LDA gives PdPtGe2Se2 (P21) a conventional cell volume (12 atoms) of 213.8 Å³. r²SCAN predicts that NiLi5N2 (P2/m) has a conventional cell volume of 82.96 Å³ and a number of formula units Z of 1.